Calculated properties

r2SCAN run on Zn2Ge2As3P [C2] finished: modulus of rigidity = 46.6 GPa, modulus of elasticity = 115 GPa, Poisson's ratio (μ) = 0.24, density = 5.06 g cm⁻³, bulk modulus under hydrostatic loading = 73.2 GPa, universal anisotropy factor A_U = 0.49
PET-OMAD-S (machine-learned potential) run on Pb3SnSTe3 [R3m], uniaxial [0001] strain of -2% finished: wavenumber of the lowest-lying optical phonon at the Brillouin zone centre (negative if imaginary) = 35.14 cm⁻¹
PBEsol run on Ti3CoIr2Al6 [Cmmm] finished: wavenumber of the lowest-lying optical phonon at the Brillouin zone centre (negative if imaginary) = 101.1 cm⁻¹
r²SCAN+rVV10 run on C14H8O3 [P21212] finished: mean atoms-in-molecules (AIM) charge on C = 0.21 e, mean atoms-in-molecules (AIM) charge on H = 0.08 e, mean atoms-in-molecules (AIM) charge on O = -1.19 e